First-principles data

At the r2SCAN shifted to the HSE06 gap level, scandium titanium sulfide (Sc$_2$TiS$_4$) (space group C2/m) shows a long-wavelength index of refraction of 3.19, an ion-clamped dielectric constant of 10.2, a n(589 nm) of 3.20, an optical birefringence (λ → ∞) of 0.623, a birefringence Δn at 589 nm of 1.314 and an optical absorption edge at 1 μm⁻¹ (direct transitions only) of 1.45 eV.